DFT results

1. YAu2Al3 [P6/mmm]: PET-OMAD-S (machine-learned potential) formation energy -0.6 eV/atom